Compound, Symmetry, Functional, Remark, Result
CuRaLiF6, "P312, #149", r²SCAN, -, m*_DOS (electrons) 28 m0; effective conduction band density of states (300 K) 3.7e+21 cm⁻³; energy separation to the next conduction band of the same spin 0.00 eV; hole effective mass 9.4 m0; DOS effective mass m*_DOS (holes) 10 m0; NV (300 K) 8.2e+20 cm⁻³
cubic AlP(110)/cubic CuCl(110) heterojunction, -, r2SCAN+rVV10, this method missed its lab check, valence-band edge of AlP above that of CuCl -0.57 eV; conduction-band edge of AlP above that of CuCl 0.42 eV
Pb4AuCs3, "Pmmn, #59", r²SCAN, -, calculated band gap 0.7 eV
Sn2Ni3Mn3, "R3m, #160", r²SCAN, -, elastic constant C11 210 GPa; elastic constant C12 110 GPa; elastic constant C13 63.6 GPa; elastic constant C33 249 GPa; elastic constant C44 35.2 GPa; elastic constant C14 -30.3 GPa